Computed values

According to r²SCAN + spin-orbit coupling, conduction electrons in calcite-type CO3Zn has a 600 K Seebeck coefficient when doped to 1e+18 carriers per cubic centimeter of -601 μV K⁻¹, a 600 K Seebeck coefficient when doped to 1e+19 carriers per cubic centimeter of -404 μV K⁻¹, a 600 K Seebeck coefficient when doped to 1e+20 carriers per cubic centimeter of -213 μV K⁻¹ and a 600 K Seebeck coefficient when doped to 1e+21 carriers per cubic centimeter of -72 μV K⁻¹.
At the r²SCAN + spin-orbit coupling level, conduction electrons in Ba3O12SrTi4 (I4mm, tetragonal) shows a 600 K Seebeck coefficient when doped to 1e+18 carriers per cubic centimeter of -625 μV K⁻¹, a 600 K Seebeck coefficient when doped to 1e+19 carriers per cubic centimeter of -427 μV K⁻¹, a 600 K Seebeck coefficient when doped to 1e+20 carriers per cubic centimeter of -235 μV K⁻¹ and a 600 K Seebeck coefficient when doped to 1e+21 carriers per cubic centimeter of -71 μV K⁻¹.
At the HSE06 + spin-orbit coupling level, electrons in La2Mo2O9 (P1) (remark: The electrons are so heavy that they may hop rather than move in bands, which the calculation assumes) shows a 600 K Seebeck coefficient when doped to 1e+18 carriers per cubic centimeter of -748 μV K⁻¹, a 600 K Seebeck coefficient when doped to 1e+19 carriers per cubic centimeter of -550 μV K⁻¹, a 600 K Seebeck coefficient when doped to 1e+20 carriers per cubic centimeter of -351 μV K⁻¹ and a 600 K Seebeck coefficient when doped to 1e+21 carriers per cubic centimeter of -150 μV K⁻¹.
At the HSE06 + spin-orbit coupling level, conduction electrons in AuBaGa (P213, cubic) shows a 600 K Seebeck coefficient when doped to 1e+18 carriers per cubic centimeter of 21 μV K⁻¹, a 600 K Seebeck coefficient when doped to 1e+19 carriers per cubic centimeter of 20 μV K⁻¹, a 600 K Seebeck coefficient when doped to 1e+20 carriers per cubic centimeter of 19 μV K⁻¹ and a 600 K Seebeck coefficient when doped to 1e+21 carriers per cubic centimeter of 2 μV K⁻¹.
At the r²SCAN + spin-orbit coupling level, conduction electrons in BaMgO2 (P3121, trigonal) shows a 600 K Seebeck coefficient when doped to 1e+18 carriers per cubic centimeter of -485 μV K⁻¹, a 600 K Seebeck coefficient when doped to 1e+19 carriers per cubic centimeter of -290 μV K⁻¹ and a 600 K Seebeck coefficient when doped to 1e+20 carriers per cubic centimeter of -118 μV K⁻¹.
At the HSE06 + spin-orbit coupling level, mobile holes (h⁺) in GeIn2MgN4 (I-42m, tetragonal) shows a 600 K Seebeck coefficient when doped to 1e+18 carriers per cubic centimeter of 717 μV K⁻¹, a 600 K Seebeck coefficient when doped to 1e+19 carriers per cubic centimeter of 519 μV K⁻¹, a 600 K Seebeck coefficient when doped to 1e+20 carriers per cubic centimeter of 327 μV K⁻¹ and a 600 K Seebeck coefficient when doped to 1e+21 carriers per cubic centimeter of 168 μV K⁻¹.
According to r²SCAN + spin-orbit coupling, mobile holes (h⁺) in As4GeTe7 (P-3m1, trigonal) (remark: The undoped crystal's own electrons and holes change the coefficient by 10 μV/K or more up to 10¹⁸ per cm³ at 300 K, up to 10¹⁹ at 600 K and up to 10²⁰ at 900 K, and the second set's often at heavier doping and lower temperature too. Those values, of which some even have their sign reversed, hang on the gap, and on giving electrons and holes the same relaxation time. r2SCAN usually makes a gap too narrow) has a 600 K Seebeck coefficient when doped to 1e+19 carriers per cubic centimeter of 170 μV K⁻¹, a 600 K Seebeck coefficient when doped to 1e+20 carriers per cubic centimeter of 172 μV K⁻¹ and a 600 K Seebeck coefficient when doped to 1e+21 carriers per cubic centimeter of 38 μV K⁻¹.
At the HSE06 + spin-orbit coupling level, conduction electrons in B1 IRb shows a 600 K Seebeck coefficient when doped to 1e+18 carriers per cubic centimeter of -443 μV K⁻¹, a 600 K Seebeck coefficient when doped to 1e+19 carriers per cubic centimeter of -250 μV K⁻¹ and a 600 K Seebeck coefficient when doped to 1e+20 carriers per cubic centimeter of -91 μV K⁻¹.
At the HSE06 + spin-orbit coupling level, mobile holes (h⁺) in HgSe3Zn2 (Cc, monoclinic) shows a 600 K Seebeck coefficient when doped to 1e+18 carriers per cubic centimeter of 595 μV K⁻¹, a 600 K Seebeck coefficient when doped to 1e+19 carriers per cubic centimeter of 398 μV K⁻¹, a 600 K Seebeck coefficient when doped to 1e+20 carriers per cubic centimeter of 213 μV K⁻¹ and a 600 K Seebeck coefficient when doped to 1e+21 carriers per cubic centimeter of 83 μV K⁻¹.
At the HSE06 + spin-orbit coupling level, mobile holes (h⁺) in BaCaCr2O8 (P-3m1, trigonal) shows a 600 K Seebeck coefficient when doped to 1e+18 carriers per cubic centimeter of 736 μV K⁻¹, a 600 K Seebeck coefficient when doped to 1e+19 carriers per cubic centimeter of 538 μV K⁻¹, a 600 K Seebeck coefficient when doped to 1e+20 carriers per cubic centimeter of 340 μV K⁻¹ and a 600 K Seebeck coefficient when doped to 1e+21 carriers per cubic centimeter of 148 μV K⁻¹.
According to r²SCAN + spin-orbit coupling, conduction electrons in CsLiMoO4 (F-43m, cubic) has a 600 K Seebeck coefficient when doped to 1e+18 carriers per cubic centimeter of -795 μV K⁻¹, a 600 K Seebeck coefficient when doped to 1e+19 carriers per cubic centimeter of -597 μV K⁻¹, a 600 K Seebeck coefficient when doped to 1e+20 carriers per cubic centimeter of -399 μV K⁻¹ and a 600 K Seebeck coefficient when doped to 1e+21 carriers per cubic centimeter of -204 μV K⁻¹.
At the HSE06 + spin-orbit coupling level, conduction electrons in Al2AsP (I-42d, tetragonal) shows a 600 K Seebeck coefficient when doped to 1e+18 carriers per cubic centimeter of -546 μV K⁻¹, a 600 K Seebeck coefficient when doped to 1e+19 carriers per cubic centimeter of -349 μV K⁻¹, a 600 K Seebeck coefficient when doped to 1e+20 carriers per cubic centimeter of -166 μV K⁻¹ and a 600 K Seebeck coefficient when doped to 1e+21 carriers per cubic centimeter of -49 μV K⁻¹.
According to HSE06 + spin-orbit coupling, mobile holes (h⁺) in CdHgMg2S4 (I-42m, tetragonal) has a 600 K Seebeck coefficient when doped to 1e+18 carriers per cubic centimeter of 702 μV K⁻¹, a 600 K Seebeck coefficient when doped to 1e+19 carriers per cubic centimeter of 504 μV K⁻¹, a 600 K Seebeck coefficient when doped to 1e+20 carriers per cubic centimeter of 311 μV K⁻¹ and a 600 K Seebeck coefficient when doped to 1e+21 carriers per cubic centimeter of 147 μV K⁻¹.
At the r²SCAN + spin-orbit coupling level, mobile holes (h⁺) in AlCu2GaTe4 (I-42m, tetragonal) (remark: The undoped crystal's own electrons and holes change the coefficient by 10 μV/K or more up to 10¹⁸ per cm³ at 600 K and up to 10¹⁹ at 900 K, and the second set's often at heavier doping and lower temperature too. Those values, of which some even have their sign reversed, hang on the gap, and on giving electrons and holes the same relaxation time. r2SCAN usually makes a gap too narrow. HSE06 gives these bands a gap of 0.88 eV) shows a 600 K Seebeck coefficient when doped to 1e+18 carriers per cubic centimeter of 184 μV K⁻¹, a 600 K Seebeck coefficient when doped to 1e+19 carriers per cubic centimeter of 344 μV K⁻¹, a 600 K Seebeck coefficient when doped to 1e+20 carriers per cubic centimeter of 177 μV K⁻¹ and a 600 K Seebeck coefficient when doped to 1e+21 carriers per cubic centimeter of 73 μV K⁻¹.
At the r²SCAN + spin-orbit coupling level, conduction electrons in As2O7Ti (C2/c, monoclinic) shows a 600 K Seebeck coefficient when doped to 1e+18 carriers per cubic centimeter of -735 μV K⁻¹, a 600 K Seebeck coefficient when doped to 1e+19 carriers per cubic centimeter of -537 μV K⁻¹, a 600 K Seebeck coefficient when doped to 1e+20 carriers per cubic centimeter of -342 μV K⁻¹ and a 600 K Seebeck coefficient when doped to 1e+21 carriers per cubic centimeter of -164 μV K⁻¹.
At the HSE06 + spin-orbit coupling level, conduction electrons in BeF4KLi (P63, hexagonal) shows a 600 K Seebeck coefficient when doped to 1e+18 carriers per cubic centimeter of -529 μV K⁻¹, a 600 K Seebeck coefficient when doped to 1e+19 carriers per cubic centimeter of -332 μV K⁻¹ and a 600 K Seebeck coefficient when doped to 1e+20 carriers per cubic centimeter of -151 μV K⁻¹.
At the r²SCAN + spin-orbit coupling level, mobile holes (h⁺) in AlAuSe2 (P42/m, tetragonal) shows a 600 K Seebeck coefficient when doped to 1e+18 carriers per cubic centimeter of 621 μV K⁻¹, a 600 K Seebeck coefficient when doped to 1e+19 carriers per cubic centimeter of 423 μV K⁻¹, a 600 K Seebeck coefficient when doped to 1e+20 carriers per cubic centimeter of 232 μV K⁻¹ and a 600 K Seebeck coefficient when doped to 1e+21 carriers per cubic centimeter of 80 μV K⁻¹.
At the HSE06 + spin-orbit coupling level, mobile holes (h⁺) in ClH2LuO2 (P21/m, monoclinic) shows a 600 K Seebeck coefficient when doped to 1e+18 carriers per cubic centimeter of 698 μV K⁻¹, a 600 K Seebeck coefficient when doped to 1e+19 carriers per cubic centimeter of 500 μV K⁻¹, a 600 K Seebeck coefficient when doped to 1e+20 carriers per cubic centimeter of 306 μV K⁻¹ and a 600 K Seebeck coefficient when doped to 1e+21 carriers per cubic centimeter of 141 μV K⁻¹.
At the r²SCAN + spin-orbit coupling level, mobile holes (h⁺) in O4ScV (P2/c, monoclinic) shows a 600 K Seebeck coefficient when doped to 1e+18 carriers per cubic centimeter of 719 μV K⁻¹, a 600 K Seebeck coefficient when doped to 1e+19 carriers per cubic centimeter of 521 μV K⁻¹, a 600 K Seebeck coefficient when doped to 1e+20 carriers per cubic centimeter of 326 μV K⁻¹ and a 600 K Seebeck coefficient when doped to 1e+21 carriers per cubic centimeter of 150 μV K⁻¹.
At the r²SCAN + spin-orbit coupling level, mobile holes (h⁺) in SnSr2Te3 (Immm, orthorhombic) (remark: The undoped crystal's own electrons and holes change the coefficient by 10 μV/K or more up to 10¹⁸ per cm³ at 900 K, and the second set's often at heavier doping and lower temperature too. Those values hang on the gap, and on giving electrons and holes the same relaxation time. r2SCAN usually makes a gap too narrow. HSE06 gives these bands a gap of 1.56 eV) shows a 600 K Seebeck coefficient when doped to 1e+18 carriers per cubic centimeter of 678 μV K⁻¹, a 600 K Seebeck coefficient when doped to 1e+19 carriers per cubic centimeter of 480 μV K⁻¹, a 600 K Seebeck coefficient when doped to 1e+20 carriers per cubic centimeter of 281 μV K⁻¹ and a 600 K Seebeck coefficient when doped to 1e+21 carriers per cubic centimeter of 75 μV K⁻¹.
According to r²SCAN + spin-orbit coupling, mobile holes (h⁺) in B2BaRh2 (I4/mmm, tetragonal) (remark: The undoped crystal's own electrons and holes change the coefficient by 10 μV/K or more up to 10²¹ per cm³ at 300 K, up to 10²¹ at 600 K and up to 10²¹ at 900 K, and the second set's often at heavier doping and lower temperature too. Those values hang on the overlap, and on giving electrons and holes the same relaxation time. r2SCAN can close a real gap) has a 600 K Seebeck coefficient when doped to 1e+18 carriers per cubic centimeter of 18 μV K⁻¹, a 600 K Seebeck coefficient when doped to 1e+19 carriers per cubic centimeter of 18 μV K⁻¹, a 600 K Seebeck coefficient when doped to 1e+20 carriers per cubic centimeter of 18 μV K⁻¹ and a 600 K Seebeck coefficient when doped to 1e+21 carriers per cubic centimeter of 19 μV K⁻¹.
According to r²SCAN + spin-orbit coupling, holes in Sn3As2Te2S4 (R-3m) (remark: The undoped crystal's own electrons and holes change the coefficient by 10 μV/K or more up to 10¹⁸ per cm³ at 300 K, up to 10¹⁹ at 600 K and up to 10²⁰ at 900 K, and the second set's often at heavier doping and lower temperature too. Those values hang on the gap, and on giving electrons and holes the same relaxation time. r2SCAN usually makes a gap too narrow. HSE06 gives these bands a gap of 0.18 eV) has a 600 K Seebeck coefficient when doped to 1e+18 carriers per cubic centimeter of 108 μV K⁻¹, a 600 K Seebeck coefficient when doped to 1e+19 carriers per cubic centimeter of 180 μV K⁻¹ and a 600 K Seebeck coefficient when doped to 1e+20 carriers per cubic centimeter of 199 μV K⁻¹.
According to r²SCAN + spin-orbit coupling, conduction electrons in Ba5O6Sr (C2/m, monoclinic) has a 600 K Seebeck coefficient when doped to 1e+18 carriers per cubic centimeter of -607 μV K⁻¹, a 600 K Seebeck coefficient when doped to 1e+19 carriers per cubic centimeter of -409 μV K⁻¹, a 600 K Seebeck coefficient when doped to 1e+20 carriers per cubic centimeter of -218 μV K⁻¹ and a 600 K Seebeck coefficient when doped to 1e+21 carriers per cubic centimeter of -65 μV K⁻¹.
At the r²SCAN + spin-orbit coupling level, mobile holes (h⁺) in H4O6P2Sr (P-1, triclinic) (remark: The holes are so heavy that they may hop rather than move in bands, which the calculation assumes) shows a 600 K Seebeck coefficient when doped to 1e+18 carriers per cubic centimeter of 823 μV K⁻¹, a 600 K Seebeck coefficient when doped to 1e+19 carriers per cubic centimeter of 625 μV K⁻¹, a 600 K Seebeck coefficient when doped to 1e+20 carriers per cubic centimeter of 426 μV K⁻¹ and a 600 K Seebeck coefficient when doped to 1e+21 carriers per cubic centimeter of 227 μV K⁻¹.